First-principles data

Q: What does r²SCAN+U give for CaNi3(CO3)4 (No. 155) (at 300 K)?
A: The median speed of heat-carrying phonons is 2.9 km/s.

Task: estimate the r2SCAN result for MgCN2 (No. 194) (at 600 K).
Answer: median speed of heat-carrying phonons 4.6 km/s

Q: What does r²SCAN+rVV10 give for GaSe (No. 187) (at 600 K)?
A: The median vg of heat-carrying phonons along the κ_max direction is 1.9 km/s and the median τph (heat carriers, highest-κ direction) is 22 ps.

Q: What does r2SCAN give for K2Al(SO4)F3 (Pbcn) (at 300 K)?
A: The median vg of heat-carrying phonons along the κ_max direction is 2.4 km/s and the median τph (heat carriers, highest-κ direction) is 0.87 ps.